Computed values

compound  space group  functional  remark  result
Cs2TaBr6  P-3m1, #164  MS0  -  unit cell volume 326.1 Å³; number of atoms in the cell 9; volume per atom 36.23 Å³
Gd3GaO6  Cmc21, #36  r2SCAN meta-GGA  -  unit cell volume 554.4 Å³; number of formula units Z 4
Nb5Mo3  P4/mmm  r2SCAN meta-GGA  -  unit cell volume (8 atoms) 136.0 Å³
MgCd3STe3  P3m1, #156  N12  -  unit cell volume 251.1 Å³; number of formula units Z 1
GeSi3O8  Immm, #71  PET-OMat-S (machine-learned potential)  -  unit cell volume 203.0 Å³; number of formula units Z 2
CsCl-type RhAl  -  rVV10  -  unit cell volume 27.56 Å³; number of formula units Z 1; volume per atom 13.78 Å³
La2MgCo6  I41/amd  DFT (PBE)  -  unit cell volume (36 atoms) 561.6 Å³
Ni3GaSi2  P6/mmm  r2SCAN meta-GGA  -  unit cell volume 77.52 Å³; number of formula units Z 1
BaCa2O3  P-3m1, #164  r2SCAN meta-GGA  -  unit cell volume 96.24 Å³; number of atoms in the cell 6; volume per atom 16.04 Å³
SrAl2Y  Fm-3m, #225  HSE06 hybrid DFT  -  unit cell volume 423.9 Å³; number of formula units Z 4
LiYAgP2  Pmmm, #47  PET-MAD-S 1.6 (machine-learned potential)  doubtful: it relaxed to a cell whose proportions differ from the given one's by over 8%  unit cell volume 87.89 Å³; number of formula units Z 1
YCuSi  I41md  r2SCAN meta-GGA  -  unit cell volume (Z = 4) 225.0 Å³